Simulation summary

At the HSE06 level, a substitutionally disordered alloy of MgWxMo1−xO4 (x = 0.75) (No. 13) shows a band gap from the valence band maximum to the conduction band edge near k = (0, 0.34, 0) of 4.49 eV, an Eg to the CB edge at Γ of 4.61 eV, a band gap from the valence band maximum to the conduction band edge near k = (0.26, 0.36, −0.25) of 4.64 eV, a band gap from the valence band maximum to the conduction band edge near k = (0.4, 0.29, 0.11) of 4.66 eV and a band gap from the valence band maximum to the conduction band edge near k = (0.5, 0.44, 0) of 4.67 eV. According to HSE06, a substitutionally disordered alloy of Mo(Se1−xSx)2 (x = 0.889) (No. 194) has an energy separation between the VBM and the lowest conduction band at the K point of 1.49 eV.